First-principles data

[rev-vdW-DF2] CuSn₂P₂ (space group R-3m, rhombohedral): ΔH_f = 0.1 eV atom⁻¹
[r2SCAN+rVV10] Li₄VO₂F₃ (space group P6₃/mmc, hexagonal): ΔH_f = -3.0 eV atom⁻¹
[r2SCAN+rVV10] Bi₄OSe₂ (space group R-3m, rhombohedral): ΔH_f = -0.4 eV atom⁻¹
[r2SCAN] Cs₃GaWO₆ (space group P1, triclinic), non-spin-polarized: ΔH_f = -2.2 eV atom⁻¹
[r2SCAN] PtP₂ (space group Pnnm, orthorhombic): ΔH_f = -0.8 eV atom⁻¹
[r2SCAN] Cs3NiCoO5 (space group P3m1): ΔH_f = -1.3 eV atom⁻¹
[r2SCAN] TcSb₂ (space group Pnnm, orthorhombic): ΔH_f = -0.1 eV atom⁻¹
[r2SCAN] Nb2BAs (space group P63/mmc): ΔH_f = -0.8 eV atom⁻¹
[PBE] ReGa₂Ge (space group P4₂nm, tetragonal), non-spin-polarized: ΔH_f = -0.1 eV atom⁻¹
[r2SCAN+U] Ba₂MnO₄F₂·H₂O (space group P-42₁m, tetragonal): ΔH_f = -2.3 eV atom⁻¹
[r2SCAN+rVV10] CaPt (space group Pm-3m), no spin: ΔH_f = -0.9 eV atom⁻¹
[r2SCAN] Pd3Bi (space group Pmma): ΔH_f = -0.2 eV atom⁻¹
[r2SCAN] Na₂O (space group P4/nmm, tetragonal): ΔH_f = -1.2 eV atom⁻¹; vs experiment: Na2O (Fm-3m): formation enthalpy = -414.22 kJ/mol (298.15 K)
[r2SCAN] Na₂NiSe₂ (space group Cmc2₁, orthorhombic): ΔH_f = -0.9 eV atom⁻¹
[PET-MAD-S 1.6 (machine-learned potential)] CuIr₃ (space group Pm-3m, cubic): ΔH_f = 0.2 eV atom⁻¹
[r2SCAN+rVV10] Hg₃Ga₂Te₅I₂ (space group Amm2, orthorhombic): ΔH_f = -0.3 eV atom⁻¹